Calculated properties

Within DFT (r2SCAN), orthorhombic Mg2SeS [Pnma] is found to have a total magnetization of 0.00 μB per formula unit.
Within r2SCAN+rVV10, monoclinic Mn2IBr2F [Cm] is found to have a total spin moment of 0.00 μB per formula unit.
Co8Fe4SiGe3 [Pm-3m] was studied in DFT-PBEsol, where its total magnetic moment equals 19.95 μB per formula unit.
Within DFT (LDA), FeBr4 [I-42m] (remark: another spin order may be lower) is found to have a magnetic moment of 4.00 μB/formula unit.